| compound | symmetry | case | theory | remark | result |
|---|---|---|---|---|---|
| AlN | - | Ca_Al–S_N pair | HSE06 | - | binding energy (positive if they attract) (Ca_Al(+1) + S_N(+1) → Ca_Al–S_N(+2)) -0.13 eV; binding energy (positive if they attract) (Ca_Al(0) + S_N(+1) → Ca_Al–S_N(+1)) 0.15 eV; binding energy (positive if they attract) (Ca_Al(-1) + S_N(+1) → Ca_Al–S_N(0)) 0.41 eV |
| quartz (O₂Si) | P3₂21, trigonal | Al_Si–C_Si pair | PBE0 | - | binding energy (positive if they attract) (Al_Si(0) + C_Si(+1) → Al_Si–C_Si(+1)) 0.80 eV; binding energy (positive if they attract) (Al_Si(0) + C_Si(0) → Al_Si–C_Si(0)) 1.16 eV; binding energy (positive if they attract) (Al_Si(-1) + C_Si(0) → Al_Si–C_Si(-1)) 0.43 eV |
| monoclinic HfO2 | P21/c | Mg on Hf's site next to Si on Hf's site | r2SCAN | - | binding energy (positive if they attract) (Mg_Hf(-2) + Si_Hf(0) → Mg_Hf–Si_Hf(-2)) 0.55 eV |
| diamond cubic Si | Fd-3m | interstitial C next to interstitial F | r2SCAN | - | binding energy (positive if they attract) (C_i(-1) + F_i(+1) → C_i–F_i(0)) 2.04 eV; binding energy (positive if they attract) (C_i(0) + F_i(-1) → C_i–F_i(-1)) 1.93 eV |
| h-BN | P63/mmc | vacancy of B next to interstitial H | HSE06 | v_B(-3) may not be converged; v_B can rearrange into a lower defect | binding energy (positive if they attract) (Fermi level at the conduction band's bottom) 1.72 eV |
| tetragonal GeO₂ | - | Al_Ge–Sb_Ge pair | HSE06 | - | binding energy (positive if they attract) (Al_Ge(-1) + Sb_Ge(+1) → Al_Ge–Sb_Ge(0)) 0.47 eV |
| wurtzite GaN | P63mc | F on N's site next to a vacancy of Ga | HSE06 | - | binding energy (positive if they attract) (F_N(+2) + v_Ga(0) → F_N–v_Ga(+2)) 1.86 eV; binding energy (positive if they attract) (F_N(+2) + v_Ga(-1) → F_N–v_Ga(+1)) 2.80 eV; binding energy (positive if they attract) (F_N(+2) + v_Ga(-2) → F_N–v_Ga(0)) 3.54 eV; binding energy (positive if they attract) (F_N(+2) + v_Ga(-3) → F_N–v_Ga(-1)) 4.23 eV |
| monoclinic O₂Zr | - | Mg_Zr–Nb_Zr pair | PBE0 | the host may rearrange around Mg_Zr–Nb_Zr(+2); the host may rearrange around Mg_Zr(+1) | binding energy (positive if they attract) (Mg_Zr(+1) + Nb_Zr(+1) → Mg_Zr–Nb_Zr(+2)) 0.01 eV |
| HfSiO4 | I41/amd | B on Si's site next to Y on Hf's site | r2SCAN | - | binding energy (positive if they attract) (B_Si(+1) + Y_Hf(-1) → B_Si–Y_Hf(0)) 0.70 eV; binding energy (positive if they attract) (B_Si(0) + Y_Hf(-1) → B_Si–Y_Hf(-1)) 0.20 eV; binding energy (positive if they attract) (B_Si(-1) + Y_Hf(-1) → B_Si–Y_Hf(-2)) -0.19 eV |
| C | Fd3̄m, cubic | As_C–Cᵢ pair | HSE06 | - | binding energy (positive if they attract) (Fermi level at the valence band's top) 0.33 eV; binding energy (positive if they attract) (Fermi level at mid-gap) 2.68 eV; binding energy (positive if they attract) (Fermi level at the conduction band's bottom) 5.06 eV; binding energy (positive if they attract) (between neutral defects) 5.12 eV |
| 4H-CSi | - | Cᵢ–Hᵢ pair | HSE06 | - | binding energy (positive if they attract) (C_i(0) + H_i(+1) → C_i–H_i(+1)) 2.64 eV; binding energy (positive if they attract) (C_i(+1) + H_i(-1) → C_i–H_i(0)) 3.26 eV; binding energy (positive if they attract) (C_i(0) + H_i(-1) → C_i–H_i(-1)) 2.17 eV |